Q: What does MS0 give for the (11-20) surface of V2GaC (R-3m) (8.7 Å film)?
A: The density of states within about 0.2 eV of the Fermi level is 0.637 states/eV per atom.

Q: What does DFT (r2SCAN) give for Ir5Y6 (No. 139)?
A: The volume is 22 Å³ per atom.

Task: estimate the DFT (r2SCAN) result for W3Dy2O12 (No. 15) (T/K = 300).
Answer: median free path (heat carriers) 14 nm, median speed (heat carriers) 1.9 km/s and median lifetime (heat carriers) 6.9 ps

Task: estimate the DFT (r2SCAN) result for CsNa(BH4)2 (R-3m).
Answer: mean Bader charge (Cs) 0.86 e, mean Bader charge (Na) 0.90 e, mean Bader charge (B) 1.81 e and mean Bader charge (H) -0.67 e